With r2SCAN, we obtain for delafossite EuCuO2 a vibrational entropy (50 K) of 13.2 J/(mol K), a vibrational entropy (100 K) of 37.2 J/(mol K), a vibrational entropy (200 K) of 78.0 J/(mol K), a vibrational entropy (298 K) of 109.2 J/(mol K), a vibrational entropy (600 K) of 172.0 J/(mol K) and a vibrational entropy (1000 K) of 221.2 J/(mol K).
Calculations on rhombohedral Co2Ge2STe3 (space group R3m, #160) with PBEsol+DMFT yield an electronic heat capacity coefficient γ of 13.528 mJ/(mol K²).
With r2SCAN, we obtain for orthorhombic HoCoSi2 (space group Cmcm, #63) an energy above hull of 0.0 meV/atom, a states at Fermi level of 0.44 per eV per atom, an unenhanced Sommerfeld coefficient of 4.12 mJ/(mol K²) and a density of 7.33 g/cm³.
Calculations on tetragonal Mn3Co4Sn (space group I4/mmm, #139) with r²SCAN, harmonic yield a vibrational entropy at 298 K by r2SCAN of 210.4 J/(mol K), a highest phonon at Γ without the LO shift by r2SCAN of 295 cm⁻¹, a most imaginary phonon (negative, or 0 if there is none) by r2SCAN of 0 cm⁻¹, a lowest optical phonon at Γ (negative if imaginary) by r2SCAN of 159 cm⁻¹, a mean phonon frequency by r2SCAN of 214 cm⁻¹ and a zero-point energy by r2SCAN of 39.8 meV per atom.
With PBEsol+DMFT, we obtain for ScMnCo2C (space group P4/mmm) an electronic heat capacity coefficient γ of 45.075 mJ/(mol K²).
With r2SCAN, we obtain for tetragonal SrLaAgZn (space group P4mm, #99) an energy above hull of 51 meV/atom, a cohesive energy of 2.78 eV/atom, a states at Fermi level of 0.73 per eV per atom, an unenhanced Sommerfeld coefficient of 6.92 mJ/(mol K²) and a density of 5.85 g/cm³.
With r2SCAN, we obtain for Ac3V2N6 (space group I4/mmm) an energy above hull of 0.0 meV/atom, a cohesive energy of 5.84 eV/atom, a states at Fermi level of 0.23 per eV per atom, an unenhanced Sommerfeld coefficient of 5.9 mJ/(mol K²), a density of 8.75 g/cm³ and a formation energy with spin-orbit coupling of -1.416 eV/atom.
Calculations on orthorhombic NbCu5 (space group Cmmm, #65) with PBEsol+DMFT yield an electronic heat capacity coefficient γ of 5.880 mJ/(mol K²).
With r²SCAN+rVV10, we obtain for glassy Se40Sb25As23Ge12 (remark: a learned potential made the glass) a vibrational entropy at 300 K of 5.04 k_B per atom and a zero-point energy of 25.1 meV/atom.
Calculations on VMoS3Se (space group Cm) with PBEsol+DMFT yield an electronic heat capacity coefficient γ of 12.024 mJ/(mol K²).
Calculations on Mn3CoB4 (space group Pm) with PBEsol+DMFT at 600 K with a fixed double counting yield a magnetic ions' share of the states at the poorer edge of the gap by DMFT, taken as 0 if there is no gap or a wide band sets it of 0.00 % and an electronic heat capacity coefficient by DMFT of 62.96 mJ/(mol K²).
With r2SCAN, we obtain for orthorhombic MgIrIn (space group Pmmm, #47) an energy above hull of 23 meV/atom, a cohesive energy of 4.13 eV/atom, a states at Fermi level of 0.30 per eV per atom, an unenhanced Sommerfeld coefficient of 2.13 mJ/(mol K²), a density of 8.97 g/cm³ and a formation energy with spin-orbit coupling of -0.370 eV/atom.
With PBEsol+DMFT, we obtain for tetragonal WIr2Co (space group I4/mmm, #139) an electronic heat capacity coefficient γ of 20.832 mJ/(mol K²).
Calculations on rhombohedral ScNbP2 (space group R-3m, #166) (keeping the ScZrP2 lattice) with PBEsol+DMFT yield an electronic heat capacity coefficient γ of 4.724 mJ/(mol K²).
Calculations on TiAg5 (space group P4/mmm) with PBEsol+DMFT yield an electronic heat capacity coefficient γ of 14.802 mJ/(mol K²).
Calculations on tetragonal PrRhSi (space group P4/nmm, #129) with PBEsol+DMFT yield an electronic heat capacity coefficient γ of 5.544 mJ/(mol K²).
With PBEsol+DMFT, we obtain for Hf2CrIn (space group P4/mmm) an electronic heat capacity coefficient γ of 7.568 mJ/(mol K²).
Calculations on tetragonal Ba4Zn3Bi8 (space group P-4m2, #115) with r²SCAN+rVV10 yield an energy above hull of 65 meV/atom, a cohesive energy of 2.89 eV/atom, a states at Fermi level of 0.45 per eV per atom, an unenhanced Sommerfeld coefficient of 16.1 mJ/(mol K²), a density of 8.04 g/cm³ and a formation energy with spin-orbit coupling of -0.616 eV/atom.
Calculations on tetragonal Zr5PtGa2 (space group I4/mcm, #140) with r2SCAN yield an energy above hull of 65 meV/atom, a cohesive energy of 5.61 eV/atom, a states at Fermi level of 0.94 per eV per atom, an unenhanced Sommerfeld coefficient of 17.68 mJ/(mol K²), a density of 8.17 g/cm³ and a formation energy with spin-orbit coupling of -0.638 eV/atom.
Calculations on GeSiO4 (space group Cmmm) with r2SCAN yield a lowest optical phonon at the zone centre (negative if imaginary) of 196.1 cm⁻¹, a mean linear thermal expansion coefficient at 300 K of 4.255 10⁻⁶/K, a mean Grüneisen parameter at 300 K of 1.188, a heat capacity at constant pressure at 300 K of 92.34 J/(mol K) and an entropy at 298.15 K of 63.72 J/(mol K).
With PBEsol+DMFT, we obtain for orthorhombic Ba2TiO3H (space group Immm, #71) an electronic heat capacity coefficient γ of 17.500 mJ/(mol K²).
With r2SCAN, we obtain for Ta2Ni2Ru (space group P4/mbm) an energy above hull of 83 meV/atom, a cohesive energy of 6.59 eV/atom, a states at Fermi level of 0.60 per eV per atom, an unenhanced Sommerfeld coefficient of 7.05 mJ/(mol K²), a density of 13.78 g/cm³ and a formation energy with spin-orbit coupling of -0.291 eV/atom.
With PBEsol+DMFT, we obtain for tetragonal Co2AlSi (space group P4/mmm, #123) an electronic heat capacity coefficient γ of 21.776 mJ/(mol K²).
Calculations on Ta5S8 (space group P63/mmc) with r2SCAN yield an isochoric heat capacity (50 K) of 53 J/(mol K), an isochoric heat capacity (100 K) of 138 J/(mol K), an isochoric heat capacity (200 K) of 244 J/(mol K), an isochoric heat capacity (298 K) of 283 J/(mol K), an isochoric heat capacity (600 K) of 313 J/(mol K) and an isochoric heat capacity (1000 K) of 320 J/(mol K).
Calculations on monoclinic SbBrO2F6 (space group P2/c, #13) with r²SCAN+rVV10 yield a vibrational entropy (50 K) of 40 J/(mol K), a vibrational entropy (100 K) of 101 J/(mol K), a vibrational entropy (200 K) of 200 J/(mol K), a vibrational entropy (298 K) of 275 J/(mol K), a vibrational entropy (600 K) of 427 J/(mol K) and a vibrational entropy (1000 K) of 549 J/(mol K).
With PET-OMAD-S (machine-learned potential), we obtain for tetragonal Mg2CuGaSe4 (space group I-42m, #121) a lowest optical phonon at the zone centre (negative if imaginary) of 65.19 cm⁻¹, a mean linear thermal expansion coefficient at 300 K of 5.846 10⁻⁶/K, a mean Grüneisen parameter at 300 K of 0.588, a heat capacity at constant pressure at 300 K of 187.12 J/(mol K) and an entropy at 298.15 K of 283.04 J/(mol K).
With r2SCAN, we obtain for TaW2Si6 (space group C222) an energy above hull of 55 meV/atom, a cohesive energy of 6.07 eV/atom, a states at Fermi level of 0.21 per eV per atom, an unenhanced Sommerfeld coefficient of 4.59 mJ/(mol K²), a density of 9.68 g/cm³ and a formation energy with spin-orbit coupling of -0.289 eV/atom.
With PBEsol+DMFT, we obtain for cubic Fe(111) surface (space group Fm-3m, #225) (9.8 Å slab) an electronic heat capacity coefficient γ of 10.84 mJ/(mol K²).
With PBEsol+DMFT, we obtain for orthorhombic TaTi (space group Pmmm, #47) (1/1 SL) an electronic heat capacity coefficient γ of 7.900 mJ/(mol K²).
Calculations on SrPdCu2 (space group Pmmn) with r2SCAN yield an energy above hull of 52 meV/atom, a cohesive energy of 3.67 eV/atom, a states at Fermi level of 0.33 per eV per atom, an unenhanced Sommerfeld coefficient of 3.12 mJ/(mol K²) and a density of 6.62 g/cm³.
Calculations on Ag2ZrTeO6 (space group R-3) with r2SCAN yield an isochoric heat capacity (50 K) of 47 J/(mol K), an isochoric heat capacity (100 K) of 102 J/(mol K), an isochoric heat capacity (200 K) of 167 J/(mol K), an isochoric heat capacity (298 K) of 200 J/(mol K), an isochoric heat capacity (600 K) of 234 J/(mol K) and an isochoric heat capacity (1000 K) of 243 J/(mol K).
Calculations on orthorhombic LaMnSb3 (space group Pbcm, #57) with r²SCAN+rVV10 yield an energy above hull of 11 meV/atom, a cohesive energy of 3.93 eV/atom, a states at Fermi level of 0.33 per eV per atom, an unenhanced Sommerfeld coefficient of 3.95 mJ/(mol K²), a density of 7.14 g/cm³ and a formation energy with spin-orbit coupling of -0.713 eV/atom.